{"compound": "MgCd₂S₃", "space_group": "Cmc2₁", "method": "r2SCAN", "remark": "signs depend on the cell's orientation", "second-harmonic coefficient (d33) [pm/V]": 8.25, "second-harmonic coefficient (d32) [pm/V]": -4.37, "second-harmonic coefficient (d31) [pm/V]": -3.93}
{"compound": "In₅GaSn", "space_group": "Imma", "method": "r2SCAN", "electrons per atom (filled shells, Ga 4p)": 1.9, "band centre from the Fermi level (filled shells, Ga 4p) [eV]": -4.02, "electrons per atom (filled shells, Sn 5s)": 1.6, "band centre from the Fermi level (filled shells, Sn 5s) [eV]": -6.43, "electrons per atom (filled shells, Sn 5p)": 2.2, "band centre from the Fermi level (filled shells, Sn 5p) [eV]": -3.06}
{"compound": "baddeleyite-type hafnium dioxide", "system": "(Sc_Hf + Sc_Hf) complex", "method": "PBE0", "remark": "the host may rearrange around Sc_Hf–Sc_Hf(+2); the host may rearrange around Sc_Hf–Sc_Hf(+1)", "transition level above valence band (+2/+1) [eV]": 0.60}
{"compound": "CaIn₂O₄ (calcium indate)", "space_group": "Fd3̄m", "system": "Hᵢ", "method": "r²SCAN with HSE06 band edges", "transition level above valence band (+1/0) [eV]": 3.51, "transition level below conduction band (+1/0) [eV]": 0.05}
{"compound": "Sr₃CrTi₂O₉", "space_group": "C2/m", "method": "r²SCAN+U", "bulk modulus [GPa]": 188}
{"compound": "Ti3GaC", "space_group": "Pmmm", "method": "r2SCAN", "absorption of a small sphere in water (400 to 700 nm) [μm²/μm³]": 13, "absorption of a small sphere in water (700 to 1350 nm) [μm²/μm³]": 5.1}
{"compound": "SrBe₃O₄", "space_group": "P6̄2c", "system": "V_Sr", "method": "r²SCAN with HSE06 band edges", "remark": "further charges may be stable", "zero phonon line (electron capture at charge -1) [eV]": 3.64, "relaxation energy (electron capture at charge -1) [eV]": 1.31, "mean phonon energy (electron capture at charge -1) [meV]": 81, "lower bound on the Huang Rhys factor (electron capture at charge -1)": 16.2, "classical barrier to nonradiative capture (electron capture at charge -1) [eV]": 1.03, "emission peak if radiative (electron capture at charge -1) [eV]": 2.33}
{"compound": "TaZrS3Te", "space_group": "P3m1", "method": "r²SCAN+D3(BJ)", "volume [Å³ per atom]": 22.7}
{"compound": "Ba3SrSb2O9", "space_group": "P-3m1", "method": "r2SCAN", "electrons per atom (filled shells, Ba 5p)": 5.9, "band centre from the valence band top (filled shells, Ba 5p) [eV]": -10.80, "electrons per atom (filled shells, Sb 5s)": 0.7, "band centre from the valence band top (filled shells, Sb 5s) [eV]": -7.54, "electrons per atom (filled shells, Sb 5p)": 1.1, "band centre from the valence band top (filled shells, Sb 5p) [eV]": -4.09}
{"compound": "La₄O₂Te₃S", "space_group": "Cm", "method": "PBEsol", "remark": "doubtful", "static dielectric constant": 24.3}
{"compound": "InO (indium monoxide)", "space_group": "I4/mmm", "system": "indium 3d core state, reference: indium, in space group 139", "method": "r2SCAN", "binding energy from the valence band top [eV]": 443.61, "binding energy shift [eV]": -0.29, "initial state part of the shift [eV]": -1.58, "screening part of the shift [eV]": 1.28}
{"compound": "Cs2U3WO12", "space_group": "C2/m", "method": "r²SCAN+U", "electron density of states mass [m_e]": 36, "effective density of conduction states at 300 K [per cm³]": 5.3e+21, "distance to the next conduction band of its spin [eV]": 0.00, "hole density of states mass [m_e]": 36, "effective density of valence states at 300 K [per cm³]": 5.4e+21, "distance to the next valence band of its spin [eV]": 0.00}
{"compound": "Ag₂ZnGeTe₄", "space_group": "Pc", "system": "temperature: 900, bands: hse06, carriers: holes, doping: 19", "method": "perturbation theory (r²SCAN)", "electronic permittivity, as AMSET was given it": 10.5}
{"compound": "Gd₂CuSi₃", "space_group": "Fmmm", "method": "r2SCAN", "volume [Å³ per atom]": 19.1}
{"compound": "PdBe", "space_group": "P2₁3", "method": "r2SCAN", "bulk modulus [GPa]": 174}
{"compound": "ScMg2Ga", "space_group": "P4/mmm", "method": "r2SCAN", "states at the Fermi level per eV per atom of its element (Sc 3d)": 0.93, "states at the Fermi level per eV per atom of its element (Ga 4s)": 0.009, "states at the Fermi level per eV per atom of its element (Ga 4p)": 0.53}